Calculated properties

Q: What does DFT-HSE06 give for CrFrTe₂ in R-3m (on the lattice of FrCrSe2)?
A: The computed band-gap energy is 0.83 eV.

Task: estimate the DFT-HSE06 result for a (111)-oriented film of Pd$_3$V (ca. 11 Å thick).
Answer: computed band-gap energy 0.00 eV

Task: estimate the GW (G0W0@r2SCAN) result for InSiS$_3$ in P$\bar{3}$1m, No. 162 (start: r²SCAN).
Answer: computed band-gap energy 2.58 eV

Q: What does HSEsol+SOC give for AuPdCa$_2$P$_2$ in P$\bar{6}$m2, No. 187?
A: The computed band-gap energy is 0.00 eV.

Task: estimate the DFT-HSE06 result for Fr2KGdI6 in Fm-3m.
Answer: computed band-gap energy 4.12 eV

Q: What does DFT-r2SCAN give for Zn$_3$CuTi$_4$ in P4/mmm, No. 123?
A: The computed band-gap energy is 0.00 eV.

Q: What does DFT-r2SCAN give for Ga$_2$IrNi$_5$ in Pbam, No. 55?
A: The computed band-gap energy is 0.00 eV.

Task: estimate the DFT-r2SCAN result for ordered LaPt$_2$Sn$_{0.5}$Si$_{1.5}$ in P$\bar{4}$m2, No. 115.
Answer: computed band-gap energy 0.00 eV